formula & symmetry & functional & result \\
\hline
Ca$_{6}$Sn$_{2}$NSe & Fm$\bar{3}$m & r2SCAN+rVV10 & volume of the conventional unit cell (Z = 4) 1079 Å³ \\
TeO2 & P-1 & r2SCAN+rVV10 & volume of the conventional unit cell 270.9 Å³; number of formula units Z 6; volume per atom 15.05 Å³ \\
L10 PtHg & - & r2SCAN & volume of the conventional unit cell 35.22 Å³; number of atoms in the cell 2; volume per atom 17.61 Å³ \\
AlZr$_{3}$ & Pmm2 & r2SCAN+SOC & volume of the conventional unit cell 85.82 Å³; number of formula units Z 1; volume per atom 21.46 Å³ \\